formula; symmetry; method; result
CoPd7; I4/mmm, tetragonal; EAM (force field); "unit cell volume 229.4 Å³; number of formula units Z 2; volume per atom 14.34 Å³"
GeSi3; R3m, rhombohedral; PET-OMat-S (machine-learned potential); "unit cell volume (hexagonal axes) 253.6 Å³; number of formula units Z 3; volume per atom 21.13 Å³"
O8Pt4Sr; R-3m, rhombohedral; DFT-PBEsol; "unit cell volume (hexagonal axes) 596.6 Å³; number of formula units Z 3"
O7Ti2Yb2; Fd-3m, cubic; BLYP; unit cell volume (88 atoms) 1066 Å³
GaSnY2; P2_1/m, monoclinic; DFT-PBEsol; unit cell volume (Z = 2) 198.9 Å³
Fe8C; I4/mmm; DFT-r2SCAN; "unit cell volume (Z = 2) 200.5 Å³; volume per atom 11.14 Å³"
Mg4PdPt2; R-3m; HISS; "unit cell volume (hexagonal axes) 368.7 Å³; number of atoms in the cell 21"
MgSSe2Zn2; Imm2, orthorhombic; DFT (LDA); "unit cell volume (Z = 2) 267.2 Å³; volume per atom 22.27 Å³"